At the DFT-r2SCAN level, CoNi in P63/mmc, no. 194 shows a formation enthalpy of 0.02 eV atom⁻¹.
According to r2SCAN+rVV10, UWO6 in P-1 has a mass density of 7.46 g/cm3, a decomposition energy ΔE_d (compound minus competing phases) of 39 meV atom⁻¹ and an atomization energy per atom of 6.68 eV atom⁻¹.
According to DFT-HSE06, AsTeBr in C2/m, no. 12 has a calculated band gap E_g of 0.79 eV.
According to DFT-PBEsol, Li6Cl4IBr in Cmmm, no. 65 has an average high-frequency dielectric constant of 3.348 and an orientationally averaged refractive index in the long-wavelength limit of 1.830.